{"formula": "GaHf₄S₈", "sg": "F4̄3m", "xc": "BLYP", "remark": "without LO-TO splitting", "highest-frequency Γ mode without LO–TO splitting [1/cm]": 311}
{"formula": "Ta₂W₃", "sg": "P4/mmm", "xc": "r2SCAN", "plasma frequency [eV]": 7.06, "v_F,rms [×10⁵ m/s]": 7.91, "product of electrical resistivity ρ and carrier mean free path λ [×10⁻¹⁶ Ω m²]": 8.67, "lowest plasma frequency ω_p [eV]": 6.33, "ħω_p (max) [eV]": 7.39, "ρλ product along the best axis [×10⁻¹⁶ Ω m²]": 7.77}
{"formula": "Cs6Li9S2Br13", "sg": "P1", "case": "far pair", "xc": "HISS", "calculated highest occupied to lowest unoccupied eigenvalue gap [eV]": 2.950, "total magnetic moment per cell [μB]": 2, "largest atomic spin magnetic moment [μB]": 0.598}
{"formula": "Ba5Bi5O13", "sg": "C2", "xc": "r2SCAN with spin–orbit coupling", "SOC-induced valence-band spin splitting [meV]": 93, "valence-band spin-splitting coefficient α [eV Å]": 0.84, "conduction-band spin splitting Δ_c [meV]": 110, "spin-splitting parameter α of the conduction band [eV Å]": 1.0}
{"formula": "CrMoTa₂", "sg": "Fm3̄m", "xc": "PBEsol+SOC", "N(E) within ~0.2 eV of E_F [states/eV per atom]": 0.841}
{"formula": "AgAuMgY", "sg": "F4̄3m", "xc": "r2SCAN", "calculated band gap including spin-orbit coupling [eV]": 0.00}
{"formula": "Ba₂CoKO₄", "sg": "I4/mmm", "xc": "r2SCAN+U shifted to the HSE06 gap", "RI at 589 nm (polarization ⊥ c)": 2.05, "refractive index at 589 nm for light polarized along c": 1.89}
{"formula": "Li₄O₆TiZr", "sg": "C2", "xc": "r2SCAN", "average Li Bader charge [e]": 0.90, "average Zr Bader charge [e]": 2.59, "average Ti Bader charge [e]": 2.29, "average O Bader charge [e]": -1.42}
{"formula": "NaTbGeO4", "sg": "Pnma", "xc": "r2SCAN", "rms vibrational amplitude of sodium along a single axis at T = 298 K [angstrom]": 0.110, "rms vibrational amplitude of terbium along a single axis at T = 298 K [angstrom]": 0.070, "rms vibrational amplitude of germanium along a single axis at T = 298 K [angstrom]": 0.071, "rms vibrational amplitude of oxygen along a single axis at T = 298 K [angstrom]": 0.090}
{"formula": "Ge₆La₂Pt", "sg": "C2/m", "xc": "r2SCAN", "electronic density of states N(E_F) with SO coupling [per eV per atom]": 0.22}
{"formula": "Li3YI6", "sg": "C2", "xc": "r2SCAN+rVV10", "ratio of bulk to shear moduli (K/G)": 1.59, "longitudinal elastic wave velocity (v_l) [km s⁻¹]": 2.62, "shear wave velocity [km s⁻¹]": 1.54, "average acoustic velocity [km s⁻¹]": 1.70, "characteristic Debye temperature Θ [K]": 158, "κ_ph,min [W/(m·K)]": 0.31}
{"formula": "calcite-type InBO3", "sg": "R-3c", "case": "Mg on In's site", "xc": "r2SCAN with HSE06 band edges", "remark": "further charges may be stable", "free-to-bound emission linewidth at 300 K (electron capture in charge state 0) [eV]": 0.78}
{"formula": "Nd3Pt2", "sg": "R-3", "xc": "r2SCAN", "mean atomic volume [Å³ per atom]": 27}
{"formula": "silicon(IV) selenide (SiSe₂)", "sg": "P2₁/c", "xc": "r2SCAN+rVV10 shifted to the HSE06 gap", "direct absorption onset at α = 1 μm⁻¹ [eV]": 3.43, "calculated absorption onset energy minus bandgap [eV]": 0.34, "direct absorption onset at α = 10 μm⁻¹ [eV]": 3.73, "direct absorption coefficient at 589 nm [per μm]": 0.00, "limiting efficiency of a 0.5-micrometre-thick solar cell based on the direct absorption spectrum [%]": 1.7}
{"formula": "AsO₆V₂", "sg": "P2₁2₁2₁", "xc": "r2SCAN+U", "energy above the convex hull [meV per atom]": 0.0, "D_calc [g cm⁻³]": 4.55}
{"formula": "Ba₂CaPbSe₄", "sg": "P2/m", "xc": "HSE06", "calculated minimum direct band gap [eV]": 2.89, "calculated band gap including spin-orbit coupling [eV]": 2.41, "calculated smallest same-k valence-to-conduction gap with SOC [eV]": 2.52}
{"formula": "Cd3Zn3S2Te4", "sg": "P3m1", "xc": "PBEsol", "mean atomic volume [Å³ per atom]": 28}
{"formula": "LiMg10O9(OH)F2", "sg": "R-3m", "case": "(0001) surface, against: CdTe", "xc": "band alignment (HSE06, as a correction to r2SCAN+rVV10)", "conduction-band discontinuity with respect to CdTe (HSE06 hybrid functional, lowest-energy surface) [eV]": 1.37, "HSE06 hole injection barrier from CdTe at the lowest-energy surface [eV]": 3.47, "HSE06 limiting barrier height for carriers from CdTe [eV]": 1.37}
{"formula": "PtS₆SbV", "sg": "P2/m", "xc": "r2SCAN+rVV10", "mean atomic volume [Å³ per atom]": 20}
{"formula": "anosovite-type tritantalum pentanitride", "case": "Ru-for-Ta substitution (RuTa), Wyckoff position 8f (0, 0.13, 0.56)", "xc": "DD-RSH-CAM", "zero-phonon line for electron capture in charge state 0 [eV]": 1.20, "Franck-Condon shift d_FC for capture of an electron by a center of charge 0 [eV]": 0.45, "mean energy of the phonons coupled to electron capture by a center of charge 0 [meV]": 69, "lower-bound estimate of the Huang–Rhys parameter S for electron trapping in charge state 0": 6.5, "classical electron capture barrier for charge state 0 [eV]": 0.31, "E_em (radiative e⁻ capture, initial charge 0) [eV]": 0.75}
{"formula": "Al₃Ca₂Pt₄", "sg": "Cmce", "xc": "r2SCAN", "Im ε_inter at ħω = 3 eV": 9.4, "Im ε_inter at ħω = 5 eV": 5.5}
{"formula": "bismuth oxytelluride (Bi₂O₂Te)", "sg": "I4/mmm", "xc": "HSE12", "mean atomic volume [Å³ per atom]": 20}
{"formula": "stillwellite-type lead borophosphate", "xc": "HSE06+BSE", "binding energy of the first direct exciton [eV]": 0.787, "lowest dipole-allowed exciton energy [eV]": 5.525, "onset of the high-absorption region (α ≥ 10/μm) [eV]": 5.434, "optical reflectance for 589 nm light [%]": 10.59, "RI at 589 nm": 1.965}
{"formula": "caesium nitrite (CsNO₂)", "sg": "P3₁21", "case": "Cl-for-O substitution (ClO), at the chemical potentials of the host's decomposition phases", "xc": "r2SCAN with HSE06 band edges", "remark": "further charges may be stable", "ΔE_f(q = +1) with the Fermi energy at the VBM [eV]": 2.27, "ΔE_f(q = 0) with the Fermi energy at the VBM [eV]": 3.07}